Simulation summary

| crystal | space group | functional | remark | result |
|---|---|---|---|---|
| tetragonal ZrVCu2Ge4 | P4mm | BLYP | - | unit cell volume (8 atoms) 132.5 Å³ |
| tetragonal CdMgSeTe | P4/mmm | DFT (LDA) | - | unit cell volume 94.00 Å³; number of formula units Z 1 |
| tetragonal Tl4SnTe3 | I4/mcm | r2SCAN+rVV10 | - | unit cell volume (32 atoms) 1020 Å³ |
| tetragonal AcPbBi2 | P4/mmm | r2SCAN+rVV10 | - | unit cell volume 129.6 Å³; number of atoms in the cell 4 |
| monoclinic LaYTi2S6 | P2_1/m | DFT (r2SCAN) | - | unit cell volume 417.4 Å³; number of atoms in the cell 20 |
| cubic perovskite RbCaF3 | - | optB86b-vdW | - | unit cell volume 88.45 Å³; number of atoms in the cell 5 |
| monoclinic CoTlSi | P2_1/m | optB86b-vdW | doubtful: it relaxed to a cell whose proportions differ from the given one's by over 8% | unit cell volume (6 atoms) 101.7 Å³ |
| MnHfSb2 | P-3m1 | DFT (PBEsol) | - | unit cell volume 85.34 Å³; number of atoms in the cell 4 |
| orthorhombic Th3Te | Pbcm | DFT (r2SCAN) | - | unit cell volume (16 atoms) 524.2 Å³; volume per atom 32.76 Å³ |
| orthorhombic CaMgTi4O8 | Amm2 | hybrid DFT (HSE06) | - | unit cell volume 286.4 Å³; number of formula units Z 2 |
| tetragonal Fe3Ni12Zn | P4/mmm | DFT (r2SCAN) | - | unit cell volume (Z = 1) 173.9 Å³ |
| trigonal Ba2OsO6 | P-3m1 | DFT (r2SCAN) | - | unit cell volume 128.6 Å³; number of formula units Z 1; volume per atom 14.29 Å³ |
| orthorhombic Ba2In2Se5 | Pbca | r2SCAN+rVV10 | - | unit cell volume (72 atoms) 2213 Å³ |
| orthorhombic Ti4Fe3Co | Pmmm | DFT (r2SCAN) | - | unit cell volume (8 atoms) 104.6 Å³; volume per atom 13.07 Å³ |
| Y3Zr5C7 | Pmmm | DFT (r2SCAN) | - | unit cell volume (15 atoms) 226.2 Å³ |
| orthorhombic PuCoC2 | Amm2 | DFT (r2SCAN) | - | unit cell volume (Z = 2) 98.40 Å³ |
| trigonal TaMoCo4 | P-3m1 | EAM (force field) | - | unit cell volume (Z = 2) 156.2 Å³ |
| thortveitite-type Cd2V2O7 | - | r2SCANh | - | unit cell volume (Z = 2) 307.3 Å³ |
| SrInI2F | P4/nmm | optB86b-vdW | - | unit cell volume 302.7 Å³; number of atoms in the cell 10; volume per atom 30.27 Å³ |
| rhombohedral Ba3Mg2CdB3O9F3 | R3 | SevenNet-0 (machine-learned potential) | - | unit cell volume (hexagonal axes, 63 atoms) 914.7 Å³ |
| triclinic Al2Sn4O11 | P-1 | HSE06+D3(BJ) | - | unit cell volume 207.4 Å³; number of formula units Z 1; volume per atom 12.20 Å³ |
| NbAs | I41md | PET-OMAD-S (machine-learned potential) | - | unit cell volume (Z = 4) 137.6 Å³ |
| tetragonal U4ZrN5 | I4/m | DFT (r2SCAN) | - | unit cell volume 282.6 Å³; number of atoms in the cell 20 |
| orthorhombic Lu3O4I | Cmcm | DFT (r2SCAN) | - | unit cell volume (Z = 4) 535.7 Å³ |